We ran DFT-r2SCAN on Na4MoO2N2 (No. 2) and found that its static dielectric constant ε0 is 6.8.

We ran HSE06+SOC on the CdSe/CdxMg1−xSe (x = 0.5625) heterojunction on Zn0.125Cd0.875Se(001) and found that its CBO (Cd0.5625Mg0.4375Se − CdSe) is 0.502 eV, its VBO (CdSe − Cd0.5625Mg0.4375Se) is 0.330 eV, its computed bandgap of CdSe is 1.37 eV and its computed bandgap of Cd0.5625Mg0.4375Se is 2.21 eV.